Computed values

Task: estimate the r2SCAN meta-GGA result for AuRu$_{2}$Sc$_{8}$ (#44).
Answer: cell volume (Z = 2) 451.9 Å³

Task: estimate the DFT (PBEsol) result for AgAuPd$_{2}$Pt$_{7}$ (#8).
Answer: cell volume (Z = 2) 335.5 Å³

Task: estimate the DFT (PBE) result for orthorhombic zinc silicon nitride (#33).
Answer: cell volume 168.8 Å³ and number of formula units Z 4

Task: estimate the PET-OMat-S (machine-learned potential) result for CeGa$_{2}$Pt (#63).
Answer: cell volume (Z = 4) 309.3 Å³ and volume per atom 19.33 Å³

Q: What does r2SCAN+rVV10 give for AlKTe$_{2}$ (#140)?
A: The cell volume (16 atoms) is 507.4 Å³.

Q: What does HSE06 hybrid DFT give for Ta4RhCu (Cmmm)?
A: The cell volume is 198.4 Å³ and the number of formula units Z is 2.

Q: What does MACE-MPA-0 (machine-learned potential) give for CoScSi (#62)?
A: The cell volume (Z = 4) is 174.6 Å³.

Task: estimate the PET-OMat-S (machine-learned potential) result for InN$_{6}$Sc$_{5}$ (#12).
Answer: cell volume 282.5 Å³, number of atoms in the cell 24 and volume per atom 11.77 Å³

Q: What does SCAN give for chromium dinitride (#187)?
A: The cell volume is 23.26 Å³ and the number of formula units Z is 1.

Q: What does SevenNet-0+D3(BJ) (machine-learned potential) give for As$_{2}$F$_{2}$O$_{6}$Zr (#164)?
A: The cell volume is 172.6 Å³, the number of atoms in the cell is 11 and the volume per atom is 15.69 Å³.

Q: What does DFT-LDA give for F$_{4}$GeMg (#31)?
A: The cell volume is 130.3 Å³ and the number of formula units Z is 2.

Task: estimate the r2SCAN meta-GGA result for Nb$_{8}$Ru (#139).
Answer: cell volume 313.3 Å³, number of formula units Z 2 and volume per atom 17.41 Å³